First-principles data

Formula	Space group	System	Method	VBM depth below vacuum [eV]
BaMgS2	Pmmn, No. 59	(100) surface plane, 12.5 Å film	r²SCAN+D4+SOC	4.96
K4CdCl6	R-3c, No. 167	(10-11) surface plane, Cl termination above a half layer of K and K, from the bulk band edges	hybrid DFT (HSE06)	6.79